Calculated properties

r²SCAN with spin–orbit coupling run on ZnO (space group P6₃mc), hole carriers (remark: The undoped crystal's own electrons and holes change the coefficient by 10 μV/K or more up to 10¹⁸ per cm³ at 900 K, and the second set's often at heavier doping and lower temperature too. Those values hang on the gap, and on giving electrons and holes the same relaxation time. r2SCAN usually makes a gap too narrow) finished: S at carrier concentration 1e+18 cm⁻³ and T = 300 K = 635 μV K⁻¹, S at carrier concentration 1e+19 cm⁻³ and T = 300 K = 438 μV K⁻¹, S at carrier concentration 1e+20 cm⁻³ and T = 300 K = 250 μV K⁻¹, S at carrier concentration 1e+21 cm⁻³ and T = 300 K = 98 μV K⁻¹
r²SCAN with spin–orbit coupling run on orthorhombic Nb₂Bi₂SrO₉, conduction electrons finished: S at carrier concentration 1e+18 cm⁻³ and T = 300 K = -566 μV K⁻¹, S at carrier concentration 1e+19 cm⁻³ and T = 300 K = -369 μV K⁻¹, S at carrier concentration 1e+20 cm⁻³ and T = 300 K = -178 μV K⁻¹, S at carrier concentration 1e+21 cm⁻³ and T = 300 K = -33 μV K⁻¹